DFT results

At the DFT-r2SCAN level, Ag2BeGeS4 (I-4, no. 82) (temp. 300 K) shows a lattice thermal conductivity of 1.1 W/(m·K), a monoisotopic lattice thermal conductivity of 1.1 W/(m·K), a lattice thermal conductivity of a polycrystal with 100 nm grains of 0.88 W/(m·K), a lattice thermal diffusivity αL of 0.60 mm²/s, a volumetric heat capacity at constant volume of 1.84 MJ/(m³ K) and a heat-capacity-weighted relative anharmonic linewidth (% of phonon frequency) of 3.5.

At the DFT-r2SCAN level, Ag2Mg2SeO6 (C2/m) shows a distance to the convex hull of 37 meV atom⁻¹, a cohesive energy per atom of 4.01 eV atom⁻¹ and a theoretical density of 5.19 g cm⁻³.

At the r²SCAN+rVV10 level, C11H11N3 (C2, no. 5) shows a computed direct band gap of 2.20 eV.

According to r²SCAN+rVV10 with HSE06 band edges, V on Mg's site in Mg2In2Se5 (P-3m1) (in the growth that favours it most) has a formation energy (EF = Eg/2) of -0.08 eV.

According to DFT-r2SCAN, Ba3Nb2O5S2 (I4/mmm) has an interband imaginary permittivity ε″ at 0.5 eV of 0.61, an interband imaginary permittivity ε″ at 0.75 eV of 3.2, an interband imaginary permittivity ε″ at 1 eV of 17, an interband imaginary permittivity ε″ at 1.25 eV of 6.7, an interband imaginary permittivity ε″ at 1.5 eV of 0.24 and an interband imaginary permittivity ε″ at 2 eV of 0.21.

At the DFT-r2SCAN level, AlBaGeH (P3m1, no. 156) (remark: signs depend on the cell's orientation) shows a 33 component of the linear electro-optic tensor r of -7.37 pm/V, a 51 component of the linear electro-optic tensor r of -0.50 pm/V, a 22 component of the linear electro-optic tensor r of 0.44 pm/V and a 13 component of the linear electro-optic tensor r of -0.22 pm/V.

According to r²SCAN+rVV10 shifted to the HSE06 gap, C12H12CdI2N6 (P-1, no. 2) has a refractive index at 589 nm in a direction 26° from the a axis of 1.78, a n (λ = 589 nm, E at 39° to c) of 1.94 and a refractive index at 589 nm for light polarized at 42° to b of 2.55.

At the DFT-r2SCAN level, TiV3W4 (Pmmm, no. 47) shows an occupation n_3d per Ti atom of 2.9, an occupied Ti 3d band centre relative to EF of -1.58 eV, an occupation n_3d per V atom of 3.9, an occupied V 3d band centre relative to EF of -1.59 eV, an occupation n_5d per W atom of 5.1 and an occupied W 5d band centre relative to EF of -2.09 eV.

At the DFT (LDA) level, a Sn atom occupying a Se lattice site (Sn_Se) in stannite Cu2GeSe4Zn (substituted fraction x = 1/16) (remark: doubtful: it includes the strain energy of another functional's geometry) shows a substitutional energy of 1.87 eV.

At the r²SCAN+U level, AgO8S2V (R-3, no. 148) shows a shear modulus G of 28.3 GPa, a Young's modulus E of 69.9 GPa, a ν of 0.24, a theoretical density of 4.12 g cm⁻³, a bulk modulus under hydrostatic loading of 38.3 GPa and a universal elastic anisotropy index of 1.1.

At the DFT-r2SCAN level, Ag2Mg3Y3 (P-62m, no. 189) shows an Y 4d projected DOS at the Fermi level (states/eV per Y atom) of 1.45 and an Ag 4d projected DOS at the Fermi level (states/eV per Ag atom) of 0.052.

At the DFT-r2SCAN level, CRhZr3 (Cmcm, no. 63) shows a reflectivity (450 nm) of 43 %, a reflectivity (550 nm) of 54 %, a reflectivity (633 nm) of 54 % and a reflectivity (650 nm) of 54 %.

According to r²SCAN+rVV10, AlS3Si (P-31m, no. 162) has a volume of 19.6 Å^3/atom.

According to r²SCAN+rVV10 and r²SCAN, GeSeTe (P1, no. 1) has a maximum longitudinal piezoelectric coefficient e33* of 0.23 C/m2, a highest thickness coupling coefficient k_t² of 0.9 %, a largest effective e31 of a substrate-clamped film of 0.48 C/m2 and a maximum piezoelectric energy-harvesting figure of merit (FOM) of 1.6 GPa.

According to DFT-r2SCAN, Li3O4Ta (C2/m, no. 12) (temp. 300 K) has a 100 × F_cubic/F_harmonic at classical thermal displacements of 16, a 4ph percentage of the scattering rate of heat-carrying modes of 11 and a percentage of κ_lat carried by phonon coherences of 10.

According to DFT-r2SCAN, AuInS2 (P2/c, no. 13) has a nearest-neighbour bond length d(Au–S) of 2.31 Å and a nearest-neighbour bond length d(In–S) of 2.58 Å.

At the DFT-r2SCAN level, Mn3TaTi2 (P4/mmm, no. 123) shows a bulk modulus under hydrostatic loading of 135 GPa.

At the DFT-HSE06 level, Ag3CdPt6 (Pm, no. 6) shows a formation energy from the elements of -0.12 eV atom⁻¹.

According to DFT-PBEsol, BrI2PZn3 (Pm, no. 6) has a directional harmonic mean hole mass ⟨1/mh*⟩⁻¹ of 0.403 m_0, a G_VRH of 14.47 GPa, a Hill Young's modulus EH of 37.04 GPa, a Poisson's ratio (Hill) of 0.280 and a longitudinal wave speed cL in a polycrystal of 3.151 km s⁻¹.

At the r²SCAN+rVV10 level, Ca2LiOSb(100) (P4/mmm, no. 123) (remark: may be polar) shows a surface energy per unit area of 1.09 J m-2.

At the HSE06 with spin–orbit coupling level, electrons in GeHf3O8 (P-43m, no. 215) shows a (PF/τ)_max (300 K) of 9.6 ×10¹⁰ W/(m K² s), a (PF/τ)_max (600 K) of 24 ×10¹⁰ W/(m K² s) and a (PF/τ)_max (900 K) of 33 ×10¹⁰ W/(m K² s).

At the DFT-r2SCAN level, AlGaO2 (R-3m, no. 166) (temp. 600 K) (remark: These force constants put the top of the spectrum at 736 cm⁻¹, where frozen waves give 822, so the fit is doubtful) shows a frequency ω at which the normalized cumulative κL reaches 50% of 220 cm^-1 and a frequency ω at which the normalized cumulative κL reaches 90% of 468 cm^-1.

At the rVV10 level, a sheet of STeTi (P2/m, no. 10) (4 layers thick) shows an energy of cleavage of 0.47 J m-2.

According to DFT-r2SCAN, ErGa6 (P4/nbm, no. 125) has a hyperbolic bandwidth of 0.00 eV and an average interband ε₂ between 800 and 2500 nm of 43.